DFT results

SrCoGe2 (R-3m) by r2SCAN meta-GGA → magnitude of C_Q(Co) 57.7 MHz, highest nuclear quadrupole resonance frequency of cobalt 12.4 MHz, principal EFG component V_zz at the Ge site 4.55 ×10²¹ V/m², (V_xx − V_yy)/V_zz at the Ge site 0.00, magnitude of C_Q(Ge) 21.6 MHz, highest nuclear quadrupole resonance frequency of germanium 3.59 MHz